Simulation summary

Formula  Symmetry  Case  lab value  Method  Index of refraction n at a wavelength of 589 nm accounting for electron-hole attraction
C  Fd-3m, #227  -3% isotropic strain within the (110) plane  unstrained C (diamond, Fd-3m): refractive index 2.418 (at 589 nm, 298 K)  HSE06+BSE  2.486
Y2H2FBr3  P3m1, #156  fixed Sc2H2FBr3 cell  -  HSE06+BSE  2.206
SrCaRuH6  F-43m  -  -  HSE06+BSE  2.191
Mg4HfSiO8  F-43m  -  -  HSE06+BSE  1.842